Computed values

At the r2SCAN shifted to the HSE06 gap level, 12H-Na₂Ba₆Ru₂V₂O₁₇ shows a refractive index at long wavelengths of 2.05, an electronic permittivity of 4.22, a refractive index at 589 nm of 2.14, a birefringence at long wavelengths of 0.072, a birefringence at 589 nm of 0.103 and a Abbe number of 13.
According to r²SCAN, a neutral F interstitial in ScSi2NbO8 (space group I-4) (48-atom cell, from the pure elements) has a formation energy of 2.0 eV.
According to r²SCAN, Co₄Al₂O₉ (space group P3̄c1) has a density of 5.66 g/cm³, an energy above competing phases of 33 meV/atom and a cohesive energy of 5.40 eV/atom.
At the HSE06 with spin–orbit coupling level, the Ga₀.₄₃₇₅In₀.₅₆₂₅As/In₀.₈₁₂₅Ga₀.₁₈₇₅As₀.₅P₀.₅ interface on a (001) InP substrate shows an electron barrier from the first layer into the second of 0.145 eV, a hole barrier from the first layer into the second of 0.192 eV, a calculated first layer's gap of 0.601 eV and a calculated second layer's gap of 0.938 eV.
At the r²SCAN level, Sr₅NbN₅ (space group Pbcm) shows an electron density of states mass of 0.42 m_e, an effective density of conduction states at 300 K of 6.9e+18 per cm³, a distance to the next conduction band of 0.48 eV, a hole mass of 5.5 m_e, a hole density of states mass of 9.2 m_e and an effective density of valence states at 300 K of 7e+20 per cm³.
At the r²SCAN level, Mg2Zn5 (space group Ibam) shows a formation energy of -0.1 eV per atom.
At the r2SCAN+rVV10 shifted to the HSE06 gap level, Cs2TeSe4 (space group C2/m) shows a calculated onset above band gap of 0.24 eV, an onset of direct absorption at 10 per μm of 2.16 eV, a direct absorption at 589 nm of 8.0 per μm and an efficiency of an ideal solar cell 0.5 μm thick by direct absorption of 21.1 %.
According to LDA, CaAlGa₃ (space group I4̄m2) (remark: doubtful: it includes the strain energy of another functional's geometry) has a formation energy of -0.4 eV per atom.
According to r2SCAN+rVV10 with HSE06 band edges, Pbca PdS2(001) on P4mm BaTiO3(100) has a valence offset (film less substrate) of 1.42 eV and a conduction offset (film less substrate) of -0.963 eV.
At the r²SCAN level, PdAsS (space group Pca2₁) shows a mean interband ε2 from 800 to 2500 nm of 20.
At the Meep, on r2SCAN with the gap of HSE06 level, CoSO4 (space group Cmcm) shows a wire grid's extinction ratio at 365 nm of 0.0 dB and a wire grid's transmittance at 365 nm of 96 %.
At the r2SCAN+rVV10 level, non-crystalline Ge-Te-As (34 at.% Te and 32 at.% As, balance Ge) (remark: a learned potential made the glass) shows a harmonic heat capacity (100 K) of 0.196 J/(g K), a harmonic heat capacity (150 K) of 0.230 J/(g K), a harmonic heat capacity (200 K) of 0.246 J/(g K), a harmonic heat capacity (250 K) of 0.255 J/(g K), a harmonic heat capacity (300 K) of 0.259 J/(g K) and a harmonic heat capacity (400 K) of 0.264 J/(g K).
According to r²SCAN, MgPb₂S₂Se (space group I4/mmm) (external pressure of 8 GPa) has a volume of 22 Å³ per atom.
According to r2SCAN+rVV10 shifted to the HSE06 gap, CsKNa2Se2 (space group P4mm) has a refractive index at 589 nm (across c) of 2.05 and a refractive index at 589 nm (along c) of 2.07.
At the r2SCAN+rVV10 level, K2RuOsP2 (space group P-4m2) shows an exfoliation energy of 14.4 meV/Å², an exfoliation energy of 39 meV/atom, a layer states at Fermi level of 0.26 per eV per atom, a layer work function of 2.14 eV and a layer thickness between outermost nuclei of 5.68 Å.
According to r2SCAN+rVV10 with HSE06 band edges, full-Heusler Co₂FeAl (111) deposited on cubic boron arsenide (111)B (remark: this method failed a lab check: a barrier's change between two metals on one substrate) has an electron barrier of 1.52 eV and a hole barrier of 0.232 eV.
According to r²SCAN, ZrSi₂N₄ (space group P3̄m1) has a formation energy of -1.2 eV per atom.
At the HSE level, Ge on Ga's site next to a vacancy of Ga in wurtzite GaN (space group P63mc) (remark: shallow levels aren't counted) shows a highest stable charge of 1 e and a lowest stable charge of -2 e.
According to r2SCAN+U, Cs₃Mn₃V₄O₁₆ (space group P1̄) has a mean field temperature of 145 K, a Curie Weiss temperature of 128 K and a magnon bandwidth of 45 meV.
At the r²SCAN level, the La 3d XPS peak of La(CN₂)F (space group Cmcm) (reference: fcc lanthanum, in space group 225) shows an initial state part of the shift of -1.72 eV.
At the r²SCAN level, Ba2Cu3GaSn4 (space group P-4m2) shows a states at the Fermi level per eV per atom of its element (Ba 5d) of 0.35, a states at the Fermi level per eV per atom of its element (Cu 3d) of 0.14, a states at the Fermi level per eV per atom of its element (Ga 4s) of 0.056, a states at the Fermi level per eV per atom of its element (Ga 4p) of 0.15, a states at the Fermi level per eV per atom of its element (Sn 5s) of 0.050 and a states at the Fermi level per eV per atom of its element (Sn 5p) of 0.49.
According to r²SCAN, Ca₅Rh₂Ag (space group I4/mcm) has a formation energy of -0.3 eV per atom.
At the r²SCAN level, ScNb₃O₆ (space group R3̄) shows a formation energy of -2.9 eV per atom.
According to r2SCAN+rVV10, Cd₂ZnAsI₃ (space group Pm) has an electrons per atom (filled shells, As 4p) of 4.6, a band centre from the valence band top (filled shells, As 4p) of -1.71 eV, an electrons per atom (filled shells, I 5p) of 5.6 and a band centre from the valence band top (filled shells, I 5p) of -2.65 eV.
At the r2SCAN+rVV10 level, orthorhombic Zr₃AlN (001)/face-centered cubic gold (111) shows a work of separation of 3.30 J/m², a shortest distance across of 2.44 Å and a contact potential of -1.35 eV.
According to optB88-vdW, PdCuTe₂Se₂ (space group P2/m) (superlattice with 1/1 periodicity) has a density of states within about 0.4 eV of the Fermi level of 0.544 states/eV per atom.
At the r²SCAN level, Ti₄NbNi₅Sn₅ (space group R3m) shows a resistivity times mean free path along worst axis of 109 ×10⁻¹⁶ Ω m².
According to HISS, the (101̄0) face of Cu₃Sn₂Bi (space group P6₃/mmc) (7.3 Å thick film) has a density of states within about 0.2 eV of the Fermi level of 0.339 states/eV per atom.
At the r²SCAN level, Ca₄V₂O₉ (space group P3̄c1) shows a hole mass (in the ab plane) of 19 m_e.
At the r2SCAN+U level, PbNiF₆ (space group R3̄) shows a density of 5.87 g/cm³ and an energy above competing phases of -26 meV/atom.
At the r²SCAN level, Y₂Pd₂Al (space group Immm) shows a reflectance (450 nm) of 38 %, a reflectance (550 nm) of 57 %, a reflectance (633 nm) of 65 % and a reflectance (650 nm) of 66 %.
At the r²SCAN level, Mg5Ni9P7 (space group P-6) shows a bulk modulus of 145 GPa.